First-principles data

| compound | symmetry | method | result |
|---|---|---|---|
| α-SrSiO3 | #15 | the study of doping limits (r2SCAN, against HSE06's band edges) | upper limit of the Fermi level under n-type doping, measured down from the CBM 0.49 eV; Fermi-level limit for hole doping, measured upward from the top of the valence band 1.04 eV |
| Na2ZnS2 | #72 | the study of doping limits (r2SCAN, against HSE06's band edges) | upper limit of the Fermi level under n-type doping, measured down from the CBM 0.75 eV; Fermi-level limit for hole doping, measured upward from the top of the valence band 0.27 eV; higher of the two doping limits, each measured into the gap from its band edge 0.75 eV |